First-principles data

[r2SCAN with HSE06 band edges] Hf3TiO8 (P-1), O vacancy, site 2i at 0.43 0.66 0.92, in the growth that favours it most (remark: further charges may be stable): defect formation energy ΔH_D,q (q = +2, E_F = E_V) = -4.97 eV, defect formation energy ΔH_D,q (q = +1, E_F = E_V) = -1.27 eV, defect formation energy ΔH_D,q (q = 0, E_F = E_V) = 2.70 eV
[r²SCAN] tetragonal triiron tetraselenide (I4_1): distance between the nearest iron and selenium atoms = 2.36 angstrom
[r²SCAN] monoclinic CaYAuSe3 (calcium yttrium gold selenide) (P2_1/m): reflectivity (450 nm) = 31 %, reflectivity (550 nm) = 28 %, reflectivity (633 nm) = 26 %, reflectivity (650 nm) = 26 %
[r²SCAN] tetragonal CrMn2ZnN (chromium manganese zinc nitride) (P4/mmm): distance between the nearest chromium and nitrogen atoms = 1.94 angstrom, distance between the nearest manganese and nitrogen atoms = 1.99 angstrom, distance between the nearest manganese and zinc atoms = 2.78 angstrom
[r2SCAN+U] calcium ferrite (CaFe2O4), (100) surface, terminated by Ca over O: local magnetic moment of the topmost Fe atoms = 3.86 μ_B
[r2SCAN+rVV10] monoclinic K3Tl2AgCl6 (potassium thallium silver chloride) (C2/m): volume = 29.1 Å³ per atom
[HSE] FeGaF5 (Immm): calculated direct gap E_g^dir = 3.78 eV
[r2SCAN+rVV10 with HSE06 band edges] tetragonal Cd3BeTe4 (cadmium beryllium telluride) (I-42m), tellurium self-interstitial: E(+/0) - E_VBM = 0.32 eV, E_CBM - E(+/0) = 1.75 eV
[GGA-PBEsol] Rb2LiScF6 (Fm-3m): frequency of the lowest Γ-point optical mode (negative values denote imaginary frequencies) = 96.76 cm-1, average ε_∞ = 2.345, static refractive index n(0) averaged over directions = 1.531, signed birefringence (n_ε − n_ω) = 0.000
[GGA-PBEsol] TaIr5 (Cmmm), -0.75% biaxial strain in the (001) plane: frequency of the lowest Γ-point optical mode (negative values denote imaginary frequencies) = 120.6 cm-1
[r²SCAN] Ga3Al2P3S3 (Pmm2): per-atom electron population of the occupied S(3p) states = 4.7, barycentre of the filled part of the S 3p band referenced to the valence band edge E_v = -2.80 eV
[r²SCAN] orthorhombic Ir-Au-Zn compound Ir2AuZn3 (Cmmm): shear modulus = 77.2 GPa, modulus of elasticity in tension = 205 GPa, Poisson's ratio = 0.33, crystallographic density D_x = 15.3 g/cm^3, bulk modulus under hydrostatic loading = 198 GPa, A_U = 0.71